Calculated properties

- Ti2CoAl5 [P4/mmm]: LDA (remark: doubtful) unit cell volume (8 atoms) 112.9 Å³, volume per atom 14.11 Å³
- shandite-type Pd3Pb2S2: r2SCAN cell volume V (hexagonal axes) 437.4 Å³, number of atoms in the cell 21, volume per atom 20.83 Å³
- BaPt2GaGe [P4/nmm]: r2SCAN volume of the conventional unit cell (Z = 2) 210.4 Å³
- InGaAlAs3 [Cm]: PBE cell volume V 305.5 Å³, number of formula units Z 2, volume per atom 25.46 Å³
- CsSbS2 [Cm]: r2SCAN+rVV10 volume of the unit cell (Z = 2) 233.5 Å³
- V5W4Cr [P4/mmm]: r2SCAN unit-cell volume 140.0 Å³, number of formula units Z 1
- CsI2Br [Pnma]: PBEsol unit-cell volume (16 atoms) 679.5 Å³, volume per atom 42.47 Å³
- MnPd2F6 [P42/mnm]: HSE06 conventional cell volume (18 atoms) 249.7 Å³
- Ga7P4Sb3 [R3]: PBE volume of the conventional unit cell (hexagonal axes, 42 atoms) 1022 Å³, volume per atom 24.33 Å³
- GeCoSi [Pnma]: PET-OMat-S (machine-learned potential) unit cell volume 165.1 Å³, number of formula units Z 4
- ZrTa2MoS8 [Pmm2]: rVV10 unit-cell volume 245.2 Å³, number of atoms in the cell 12
- Al3PAs2 [P3m1]: PBE volume of the conventional unit cell 136.0 Å³, number of formula units Z 1
- NaLaZn4P4 [P2/m]: PET-MAD-S 1.6 (machine-learned potential) volume of the conventional unit cell (Z = 1) 196.4 Å³, volume per atom 19.64 Å³
- Pb5CdSe3Te3 [P3m1]: MACE-MPA-0 (machine-learned potential) conventional cell volume 377.5 Å³, number of formula units Z 1, volume per atom 31.46 Å³
- Ca4TiSiO8 [Cmmm]: r2SCAN conventional cell volume (28 atoms) 321.0 Å³, volume per atom 11.46 Å³
- La2Rh2AsPO2 [P4mm]: r2SCAN unit-cell volume (8 atoms) 143.0 Å³
- CuBe2InTe4 [I-42m]: r2SCAN conventional cell volume (16 atoms) 422.1 Å³
- Yb2PdPt5 [I4/mmm]: LDA unit cell volume 248.3 Å³, number of atoms in the cell 16
- RuCoAl2 [P4/mmm]: PET-OMat-S (machine-learned potential) cell volume V 50.62 Å³, number of atoms in the cell 4, volume per atom 12.65 Å³
- GdTcO4I2 [I-4m2]: r2SCAN+rVV10 unit-cell volume (Z = 2) 389.9 Å³, volume per atom 24.37 Å³
- Ca27RuC26Se9 [P3m1]: B3LYP volume of the unit cell (Z = 1) 1240 Å³, volume per atom 19.69 Å³
- LaAg2 [P6/mmm]: PBEsol volume of the conventional unit cell 70.02 Å³, number of formula units Z 1, volume per atom 23.34 Å³
- MgSc2In [Cmcm]: PET-OMAD-S (machine-learned potential) unit-cell volume 348.8 Å³, number of formula units Z 4, volume per atom 21.80 Å³
- RuV3O8 [C2/m]: r2SCAN+U volume of the unit cell 241.0 Å³, number of formula units Z 2, volume per atom 10.04 Å³
- LaNi2As2 [P4/nmm]: r2SCAN unit cell volume (10 atoms) 170.3 Å³
- La2MgCoBi [P4/mmm]: r2SCAN+rVV10 cell volume V 133.2 Å³, number of formula units Z 1, volume per atom 26.64 Å³
- La2ZnO4 [I4/mmm]: PET-OMat-S (machine-learned potential) unit cell volume 208.4 Å³, number of atoms in the cell 14
- InAl3Se2Te4 [Imm2]: r2SCAN volume of the unit cell 513.2 Å³, number of formula units Z 2, volume per atom 25.66 Å³
- zinc-blende GeC [F-43m]: PBEsol unit cell volume (Z = 4) 95.05 Å³
- Cs2AgCoCl6 [P-3m1]: PET-OMat-S (machine-learned potential) volume of the conventional unit cell (Z = 1) 312.4 Å³, volume per atom 31.24 Å³
- NaSbSeS [P2/m]: PBEsol cell volume V 190.9 Å³, number of atoms in the cell 8, volume per atom 23.87 Å³
- ZrMoSe3Te [P3m1]: r2SCAN+rVV10 conventional cell volume 144.7 Å³, number of atoms in the cell 6